DFT results

orthorhombic Si<sub>2</sub>N<sub>2</sub>O(010)/tetragonal TeO<sub>2</sub>(101) interface
functional: r2SCAN+rVV10 with HSE06 band edges
valence band offset (Si<sub>2</sub>N<sub>2</sub>O relative to TeO<sub>2</sub>): -0.81 eV
conduction band offset (Si<sub>2</sub>N<sub>2</sub>O relative to TeO<sub>2</sub>): 1.72 eV

orthorhombic Y4AuTe3 (Cmmm), (110) surface plane, outermost layer a half-occupied layer of Te, subsurface 2 Y
functional: r2SCAN+rVV10
electron work function: 4.53 eV

melt-quenched amorphous Ni<sub>61</sub>Al<sub>25</sub>Nb<sub>9</sub>Ta<sub>5</sub> (at.%)
functional: r²SCAN
remark: a learned potential made the glass; some cells are partly ordered; this method failed its lab check
κ<sub>total</sub> at 300 K: 5.32 W/(m·K)
electronic thermal conductivity κ<sub>e</sub> at T = 300 K: 4.61 W/(m·K)
lattice thermal conductivity κ<sub>L</sub> at 300 K: 0.71 W/(m·K)

CuAg<sub>2</sub>Pd (I4/mmm)
functional: HSE
lowest Γ-point phonon frequency excluding acoustic modes (imaginary reported as negative): 112.0 cm^-1

CrRhPt<sub>2</sub> (P4/mmm)
functional: r²SCAN
per-atom electron population of the occupied Cr(3d) states: 4.9
occupied Cr 3d band centre relative to E<sub>F</sub>: -2.25 eV
per-atom electron population of the occupied Rh(4d) states: 8.2
occupied Rh 4d band centre relative to E<sub>F</sub>: -2.80 eV
per-atom electron population of the occupied Pt(5d) states: 8.9
occupied Pt 5d band centre relative to E<sub>F</sub>: -3.94 eV

Ru<sub>2</sub>O<sub>5</sub> (C2/m)
functional: r2SCAN and PBEsol+U
frequency ω of the strongest infrared-active mode: 495 cm^-1
intensity of the strongest IR band: 3479 km/mol
sum of infrared (IR) band intensities: 10485 km/mol
highest longitudinal-optic (LO) polar mode frequency: 840 cm^-1

BeZn<sub>2</sub>Te<sub>3</sub> (Imm2)
functional: HSE
lowest Γ-point phonon frequency excluding acoustic modes (imaginary reported as negative): 59.36 cm^-1

KGdBeF<sub>6</sub> (P2<sub>1</sub>/m)
functional: r²SCAN
E_above_hull: 0.0 meV per atom
crystal binding energy relative to isolated atoms: 5.40 eV per atom
D<sub>calc</sub>: 4.37 g/cc

Ba<sub>3</sub>Sr<sub>4</sub>(BO<sub>3</sub>)<sub>3</sub>F<sub>5</sub> (P6<sub>3</sub>mc)
functional: r²SCAN
average electronic dielectric constant: 2.85

CuCdPdO4 (Imma)
functional: r2SCAN+U
average volume per atom: 12.1 Å^3/atom

La<sub>3</sub>Ni<sub>2</sub>B<sub>2</sub>N<sub>3</sub> (I4/mmm)
functional: r²SCAN
mean Bader basin volume V<sub>Bader</sub> of La: 19.3 Å³
mean Bader basin volume V<sub>Bader</sub> of Ni: 12.0 Å³
mean Bader basin volume V<sub>Bader</sub> of B: 6.5 Å³
mean Bader basin volume V<sub>Bader</sub> of N: 15.2 Å³

ZnInAsTe(11-20) surface (R3m), ZnInAsTe-terminated, with ZnInAsTe beneath, from the bulk band edges
functional: r2SCAN+rVV10
surface electron affinity: 4.58 eV

Nb<sub>8</sub>C (Pmn2<sub>1</sub>)
functional: r²SCAN
calculated band-gap energy: 0.00 eV

Cs4Pb3Cl10 (I4/mmm)
functional: r2SCAN+rVV10 shifted to the HSE06 gap
refractive index for 589 nm light polarised normal to the c axis: 1.96
refractive index along the c axis at 589 nm: 1.92

RuAs3O9 (P-1)
functional: r²SCAN
pressure derivative of the band gap: 10.3 meV/GPa
calculated volume deformation potential of the band gap a<sub>V</sub>: -0.17 eV
calculated change in the smallest direct energy gap per unit volumetric strain: 0.03 eV
fractional change in magnetic moment per fractional change in volume: 0.04
incompressibility K: 17.1 GPa

cubic La<sub>2</sub>O<sub>3</sub>, Zr at the La position (ZrLa), Wyck. 8a, frac. coords. 0 0 0, most defect-favoring growth limit
functional: r2SCAN with HSE06 band edges
formation energy with the Fermi level at midgap: -0.97 eV

Cu<sub>3</sub>Ag<sub>2</sub>Al<sub>2</sub> (C2/m)
functional: r²SCAN
ε′(633 nm): -8.0
imaginary permittivity ε″ at 633 nm: 11

Ag<sub>16</sub>Mg<sub>8</sub>ScGa<sub>7</sub>F<sub>56</sub> (C2/m)
functional: r²SCAN
enthalpy of formation: -2.61 eV per atom

Mg<sub>3</sub>PdAl<sub>3</sub>SnGe (P-6)
functional: HSE
calculated band-gap energy: 0.00 eV

K<sub>3</sub>Na<sub>3</sub>H<sub>4</sub>F<sub>2</sub> (Cm)
functional: r2SCAN+D3(BJ)
average electronic part of the relative permittivity: 2.428
isotropically averaged refractive index n(λ → ∞): 1.558

C17H19NO2 (P21)
functional: r2SCAN+rVV10
energy separation between the two highest valence bands: 0.00 eV

Y<sub>6</sub>PtSe<sub>5</sub> (C2/m)
functional: r²SCAN
ω<sub>p</sub>: 1.52 eV
v<sub>F</sub>,rms: 2.98 ×10⁵ m/s
ρ·λ: 67.2 ×10⁻¹⁶ Ω m²
minimum plasma frequency: 1.42 eV
Drude plasma energy (maximum over directions): 1.67 eV
product of resistivity and electron mean free path along the most favourable axis: 55.7 ×10⁻¹⁶ Ω m²

Zn<sub>3</sub>In<sub>2</sub>S<sub>6</sub> (P3m1)
functional: r2SCAN+rVV10
elastic stiffness constant C<sub>11</sub>: 113 GPa
elastic stiffness constant C<sub>12</sub>: 51.4 GPa
elastic stiffness constant C<sub>13</sub>: 44.2 GPa
elastic stiffness constant C<sub>33</sub>: 105 GPa
elastic stiffness constant C<sub>44</sub>: 18.7 GPa
elastic stiffness constant C<sub>14</sub>: -1.8 GPa

TiTaBi (P4/nmm)
functional: r2SCAN+rVV10
strain ε of the layer when freed from the bulk: 0.3 %
layer-to-layer distance in the crystal: 11.44 Å
shortest distance between atoms in adjacent layers: 4.10 Å

ZnInAsSe (R3m)
functional: r2SCAN+rVV10
in-plane (ab) hole effective mass: 0.30 m_0
hole effective mass along the c axis: 1.9 m_0

Mg<sub>2</sub>In<sub>2</sub>Bi<sub>3</sub> (P-1)
functional: r2SCAN+rVV10
bare Drude plasma energy: 4.12 eV
lowest bare plasma energy over all polarisations: 2.21 eV
lowest-energy plasmon: 11.62 eV
Q<sub>LSP</sub> (−ε′/ε″) at 633 nm: 0.17
solar absorptance α<sub>s</sub> (opaque): 36 %
VLT (10 nm film): 19 %

BiCu<sub>3</sub>S<sub>4</sub>(110) surface (I-42m), S-terminated, with 2 Cu beneath
functional: r²SCAN
electron work function: 5.60 eV

TaSbO<sub>5</sub> (C2/c)
functional: r²SCAN
c<sub>v</sub> at 298 K: 0.332 J g⁻¹ K⁻¹

Y<sub>2</sub>TaS<sub>5</sub> (P2<sub>1</sub>/m)
functional: r2SCAN+rVV10
D<sub>calc</sub>: 5.26 g/cc
decomposition energy (negative if stable): 79 meV per atom
crystal binding energy relative to isolated atoms: 5.94 eV per atom
DOS at E<sub>F</sub>: 0.09 per eV per atom

tetragonal rutile SnO<sub>2</sub>, oxygen divacancy (VO–VO)
functional: r²SCAN
remark: at or just beyond a band edge in HSE06
(2+/+) charge transition level above the VBM: 1.98 eV

cinnabar-type HgSe (P3<sub>1</sub>21)
functional: r2SCAN+rVV10
D<sub>calc</sub>: 8.89 g/cc
decomposition energy (negative if stable): -157 meV per atom
crystal binding energy relative to isolated atoms: 1.98 eV per atom
observed: HgSe (F-43m): density = 8.245 g/cm³ (298 K), cohesive energy = 80 kcal/mol

Na(NH<sub>3</sub>)<sub>2</sub>Br (C2/c)
functional: r2SCAN+rVV10
E_above_hull: 7 meV per atom
crystal binding energy relative to isolated atoms: 3.27 eV per atom
D<sub>calc</sub>: 1.91 g/cc